Computed values

HgAu2F8 in P4/mcc, electrons in the conduction band by HSE06 with spin–orbit coupling -> S (900 K, doping 1e+18 cm⁻³) -668 uV/K, S (900 K, doping 1e+19 cm⁻³) -471 uV/K, S (900 K, doping 1e+20 cm⁻³) -276 uV/K, S (900 K, doping 1e+21 cm⁻³) -102 uV/K
Bi3W2SbO12 in P1 by r2SCAN meta-GGA (remark: signs depend on the cell's orientation) -> d31 coefficient for second-harmonic generation 0.49 pm/V, d12 coefficient for second-harmonic generation 0.31 pm/V, d32 coefficient for second-harmonic generation 0.30 pm/V, d14 coefficient for second-harmonic generation 0.14 pm/V
La2Pt4GaSn3 in P-4m2 by r2SCAN meta-GGA -> N(EF) including spin-orbit coupling 0.50 per eV per atom
W2Ir3Ga in P4/mmm by r2SCAN meta-GGA -> interband ε2 at 0.5 eV 40, interband ε2 at 0.75 eV 36, interband ε2 at 1 eV 26, interband ε2 at 1.25 eV 27, interband ε2 at 1.5 eV 30, interband ε2 at 2 eV 30